Calculated properties

crystal  space group  case  theory  remark  result
SnO  Pmn21  N on O's site, in the growth that favours it most  r2SCAN+rVV10 with HSE06 band edges  -  formation energy with the Fermi level at midgap 1.67 eV
Mo2Se3S  P3m1  at 600 K  r2SCAN+rVV10  -  third- to second-order force ratio F3/F2 in percent at classical thermal displacements 17; four-phonon percentage of the total scattering rate of heat-carrying phonons 4; percentage of κ_lat carried by phonon coherences 0.00
Y2Au4Al  R-3m  -  r2SCAN  -  mean Y Bader volume 15.4 Å3; mean Au Bader volume 26.8 Å3; mean Al Bader volume 10.4 Å3
TaN(11-20) [P-62m]/InP(100) [F-43m]  -  -  r2SCAN+rVV10  -  shortest interfacial contact distance 1.73 Å
AlZn2O2N  Cmc21, orthorhombic  C_O center, in equilibrium with the phases into which the crystal would decompose  r2SCAN with HSE06 band edges  further charges may be stable  defect formation energy of the +2 charge state for EF at the valence band edge 2.42 eV; defect formation energy of the +1 charge state for EF at the valence band edge 3.68 eV; defect formation energy of the 0 charge state for EF at the valence band edge 5.06 eV; defect formation energy of the -1 charge state for EF at the valence band edge 7.33 eV
CsNa5Bi2  P3m1  -  PET-MAD-S 1.6 (machine-learned potential)  -  lowest zone-center optical phonon frequency (negative if imaginary) 28.11 cm^-1
CrSeI  Pmmn, orthorhombic  2D sheet, 1 layer  PBEsol+DMFT  -  largest long-lived d-shell local moment in the paramagnetic state 3.276 Bohr magnetons; maximum equal-time d-shell moment 3.473 Bohr magnetons
MoGe2  Pnma  -  r2SCAN  -  Mo RMS displacement per axis at 298 K 0.050 Å; Ge RMS displacement per axis at 298 K 0.062 Å
In3AsS3  Cm  -  r2SCAN and r2SCAN+rVV10  signs depend on the cell's orientation  ionic contribution to the Pockels coefficient r42 4.34 pm/V; ionic contribution to the Pockels coefficient r11 -0.09 pm/V; ionic contribution to the Pockels coefficient r23 0.52 pm/V; ionic contribution to the Pockels coefficient r62 -1.26 pm/V; ionic contribution to the Pockels coefficient r53 0.21 pm/V; ionic contribution to the Pockels coefficient r51 -0.22 pm/V
Ba4NaB10O18ClF2  P21/c, monoclinic  -  r2SCAN  -  elastic stiffness constant C44 22.4 GPa; elastic stiffness constant C55 61.3 GPa; elastic stiffness constant C66 21.1 GPa; elastic stiffness constant C15 -4.9 GPa; elastic stiffness constant C25 11.7 GPa; elastic stiffness constant C35 6.9 GPa
Ga3AuRu2  P4/mmm, tetragonal  -  r2SCAN  -  C_abs/V of a small sphere in water (400–700 nm) 16 μm²/μm³; C_abs/V of a small sphere in water (700–1350 nm) 6.9 μm²/μm³
Al3Pd2CuZr3  P-62m, hexagonal  -  PBEsol  -  V/N 17 Å³ per atom
Hg2Cd3STe4  R3m, rhombohedral  -  AM05  doubtful: it includes the strain energy of another functional's geometry  formation energy from the elements -0.3 eV per atom
RhLiCsF6  P312, trigonal  -  HSE06  -  calculated band-gap energy 2.4 eV
Li6Yb(BO3)3  P21/c  -  r2SCAN  -  Yb 5d PDOS per atom integrated over occupied states 1.1; mean energy of the filled ytterbium 5d states measured from the valence band edge -3.50 eV; Yb 4f PDOS per atom integrated over occupied states 13.1; mean energy of the filled ytterbium 4f states measured from the valence band edge -1.21 eV; B 2p PDOS per atom integrated over occupied states 1.1; mean energy of the filled boron 2p states measured from the valence band edge -4.43 eV
InBa3Sb3  Pnma, orthorhombic  -  r2SCAN+rVV10  -  mean energy of the filled antimony 5s states measured from the valence band edge -8.47 eV; Sb 5p PDOS per atom integrated over occupied states 4.5; mean energy of the filled antimony 5p states measured from the valence band edge -1.44 eV
B2 IrZr  -  193Ir Mössbauer resonance  r2SCAN  -  Ir isomer shift relative to Ir metal 1.56 mm/s; electric quadrupole splitting at the iridium nucleus 0.00 mm/s
FeAl(BO3)2  R-3  -  r2SCAN+U  -  magnetization M 0.0 μ_B/atom
SrAgCsBr4  P21/m, monoclinic  -  r2SCAN+rVV10  -  electron DOS mass mde 0.37 m_0; electron effective density of states (Nc) at 300 K 5.8e+18 per cm³; E_CB2 − E_CB1 1.25 eV; valence-band hole effective mass 1.6 m_0; DOS effective mass m*_DOS (holes) 3.5 m_0; valence-band effective DOS at 300 K 1.6e+20 per cm³
Nb6Sc2AsP3  Amm2, orthorhombic  -  PBEsol+DMFT  -  largest long-lived d-shell local moment in the paramagnetic state 0.109 Bohr magnetons; maximum equal-time d-shell moment 1.733 Bohr magnetons; quasiparticle mass renormalization 1.079
BaCuAsSe3  P21/m  -  r2SCAN+rVV10  -  me* 0.30 m_0
CrLi2NaCl6  C2/c, monoclinic  -  HSE06  -  max. abs. magnetic moment per Cr atom (within atomic spheres) 2.77 Bohr magnetons
MoTiW2Te8  P3m1, trigonal  +0.8% uniaxial strain along [1-100]  r2SCAN+rVV10  -  unit-cell edge length a 3.611 Å; lattice constant c 28.24 Å; mass density 8.020 g cm⁻³; mean NN distance 2.739 Å; minimum first-shell coordination distance d_min of Mo 2.732 Å; maximum distance from Mo to its first-shell neighbors 2.740 Å
CaLaCu4Si2  P-6m2  -  r2SCAN  -  La quadrupolar coupling constant CQ (absolute value) 40.8 MHz; highest zero-field quadrupole resonance frequency of the La nuclei 8.74 MHz; Vzz at the Si nucleus 1.45 ×10²¹ V/m²; Si-site field-gradient asymmetry parameter 0.00